Simulation summary

| Compound | Space group | System | Functional | Remark | Result | experiment |
|---|---|---|---|---|---|---|
| SnAlS₂ | R3̄m | - | DFT-r2SCAN | - | mean ε2 over 800–2500 nm (interband only, no Drude term) 4.8 | - |
| antifluorite rubidium telluride | Fm3̄m | holes | HSE06 + SOC | The holes are so heavy that they may hop rather than move in bands, which the calculation assumes | thermopower S with 1e+18 carriers/cm³ at 900 K 808 uV/K; thermopower S with 1e+19 carriers/cm³ at 900 K 609 uV/K; thermopower S with 1e+20 carriers/cm³ at 900 K 411 uV/K; thermopower S with 1e+21 carriers/cm³ at 900 K 210 uV/K | - |
| NbTa₄ | I4/m | - | PBEsol + SOC | - | maximum phonon energy 25 meV | - |
| WO3 | P-421m | - | r2SCAN shifted to the HSE06 gap | - | ordinary-ray index of refraction at a wavelength of 589 nm 2.44; index of refraction for c-polarized light (589 nm) 2.21 | WO3 (P21/c): refractive index = 2.3, refractive index = 2.5 (single crystal, 298 K, mean of principal indices, modified Chaulnes method) |